Computed values

r²SCAN+rVV10 shifted to the HSE06 gap gives Sb2Te2O7 (C2/m) a direct absorption onset at α = 1 μm⁻¹ of 3.54 eV, a computed absorption onset relative to the band gap of 0.06 eV, a direct absorption onset at α = 10 μm⁻¹ of 4.39 eV, a direct absorption coefficient at 589 nm of 0.00 per μm and an ideal PCE at 0.5 μm absorber thickness (direct transitions only) of 1.1 %.
r²SCAN shifted to the HSE06 gap gives CsTl2AsO4 (Imm2) a direct absorption onset at α = 1 μm⁻¹ of 3.75 eV, a computed absorption onset relative to the band gap of 0.04 eV, a direct absorption onset at α = 10 μm⁻¹ of 4.42 eV, a direct absorption coefficient at 589 nm of 0.00 per μm and an ideal PCE at 0.5 μm absorber thickness (direct transitions only) of 0.4 %.
r²SCAN shifted to the HSE06 gap gives Cs2GeF4 (P21/m) a direct absorption onset at α = 1 μm⁻¹ of 5.90 eV, a computed absorption onset relative to the band gap of 0.06 eV, a direct absorption onset at α = 10 μm⁻¹ of 5.91 eV, a direct absorption coefficient at 589 nm of 0.00 per μm and an ideal PCE at 0.5 μm absorber thickness (direct transitions only) of 0.0 %.
r²SCAN+U shifted to the HSE06 gap gives Na5LiFe2(CO3)2(PO4)2 (Pm) a direct absorption onset at α = 1 μm⁻¹ of 5.27 eV, a computed absorption onset relative to the band gap of 1.27 eV, a direct absorption onset at α = 10 μm⁻¹ of 6.47 eV, a direct absorption coefficient at 589 nm of 0.00 per μm and an ideal PCE at 0.5 μm absorber thickness (direct transitions only) of 0.0 %.
r²SCAN shifted to the HSE06 gap predicts that thallium barium tantalum oxide (Tl2BaTa2O7) (I4/mmm) has a direct absorption onset at α = 1 μm⁻¹ of 4.28 eV, a computed absorption onset relative to the band gap of 1.28 eV, a direct absorption onset at α = 10 μm⁻¹ of 4.32 eV, a direct absorption coefficient at 589 nm of 0.00 per μm and an ideal PCE at 0.5 μm absorber thickness (direct transitions only) of 0.0 %.
r²SCAN+rVV10 shifted to the HSE06 gap predicts that SbPCl4F6 (P4/n) has a direct absorption onset at α = 1 μm⁻¹ of 6.52 eV, a computed absorption onset relative to the band gap of 0.12 eV, a direct absorption onset at α = 10 μm⁻¹ of 7.11 eV, a direct absorption coefficient at 589 nm of 0.00 per μm and an ideal PCE at 0.5 μm absorber thickness (direct transitions only) of 0.0 %.
r²SCAN shifted to the HSE06 gap predicts that strontium niobium vanadium oxide (SrNb2V2O11) (R-3m) has a direct absorption onset at α = 1 μm⁻¹ of 3.92 eV, a computed absorption onset relative to the band gap of 0.34 eV, a direct absorption onset at α = 10 μm⁻¹ of 4.33 eV, a direct absorption coefficient at 589 nm of 0.00 per μm and an ideal PCE at 0.5 μm absorber thickness (direct transitions only) of 0.3 %.
r²SCAN+rVV10 shifted to the HSE06 gap predicts that C10H8F5O4Re (P-1) has a direct absorption onset at α = 1 μm⁻¹ of 3.33 eV, a computed absorption onset relative to the band gap of 0.03 eV, a direct absorption onset at α = 10 μm⁻¹ of 3.59 eV, a direct absorption coefficient at 589 nm of 0.00 per μm and an ideal PCE at 0.5 μm absorber thickness (direct transitions only) of 1.8 %.
r²SCAN+rVV10 shifted to the HSE06 gap predicts that C19H14Cl2O3 (P21) has a direct absorption onset at α = 1 μm⁻¹ of 4.44 eV, a computed absorption onset relative to the band gap of 0.05 eV, a direct absorption onset at α = 10 μm⁻¹ of 4.54 eV, a direct absorption coefficient at 589 nm of 0.00 per μm and an ideal PCE at 0.5 μm absorber thickness (direct transitions only) of 0.0 %.
r²SCAN shifted to the HSE06 gap predicts that KRhZnH6 (P312) has a direct absorption onset at α = 1 μm⁻¹ of 4.26 eV, a computed absorption onset relative to the band gap of 1.22 eV, a direct absorption onset at α = 10 μm⁻¹ of 4.53 eV, a direct absorption coefficient at 589 nm of 0.00 per μm and an ideal PCE at 0.5 μm absorber thickness (direct transitions only) of 0.0 %.
r²SCAN shifted to the HSE06 gap gives KCa(NH2)3 (P21/c) a direct absorption onset at α = 1 μm⁻¹ of 3.70 eV, a computed absorption onset relative to the band gap of 0.09 eV, a direct absorption onset at α = 10 μm⁻¹ of 5.85 eV, a direct absorption coefficient at 589 nm of 0.00 per μm and an ideal PCE at 0.5 μm absorber thickness (direct transitions only) of 0.5 %.
r²SCAN shifted to the HSE06 gap predicts that La2Zn2O5 (Pnma) has a direct absorption onset at α = 1 μm⁻¹ of 4.99 eV, a computed absorption onset relative to the band gap of 1.59 eV, a direct absorption onset at α = 10 μm⁻¹ of 5.48 eV, a direct absorption coefficient at 589 nm of 0.00 per μm and an ideal PCE at 0.5 μm absorber thickness (direct transitions only) of 0.0 %.
r²SCAN+U+rVV10 shifted to the HSE06 gap predicts that MnGa2I4Br4 (C2/m) has a direct absorption onset at α = 1 μm⁻¹ of 3.49 eV, a computed absorption onset relative to the band gap of 0.10 eV, a direct absorption onset at α = 10 μm⁻¹ of 4.15 eV, a direct absorption coefficient at 589 nm of 0.00 per μm and an ideal PCE at 0.5 μm absorber thickness (direct transitions only) of 1.3 %.
r²SCAN+rVV10 shifted to the HSE06 gap gives cesium lithium bromide (Cs2Li3Br5) (C2/m) a direct absorption onset at α = 1 μm⁻¹ of 5.81 eV, a computed absorption onset relative to the band gap of 0.11 eV, a direct absorption onset at α = 10 μm⁻¹ of 6.76 eV, a direct absorption coefficient at 589 nm of 0.00 per μm and an ideal PCE at 0.5 μm absorber thickness (direct transitions only) of 0.0 %.
r²SCAN shifted to the HSE06 gap gives lithium magnesium zirconium oxide (Li2MgZrO4) (I-4m2) a direct absorption onset at α = 1 μm⁻¹ of 6.03 eV, a computed absorption onset relative to the band gap of 1.32 eV, a direct absorption onset at α = 10 μm⁻¹ of 6.51 eV, a direct absorption coefficient at 589 nm of 0.00 per μm and an ideal PCE at 0.5 μm absorber thickness (direct transitions only) of 0.0 %.
r²SCAN+U shifted to the HSE06 gap gives Sr5Mn3O12F (P63/m) a direct absorption onset at α = 1 μm⁻¹ of 3.57 eV, a computed absorption onset relative to the band gap of 0.00 eV, a direct absorption onset at α = 10 μm⁻¹ of 3.74 eV, a direct absorption coefficient at 589 nm of 0.00 per μm and an ideal PCE at 0.5 μm absorber thickness (direct transitions only) of 1.0 %.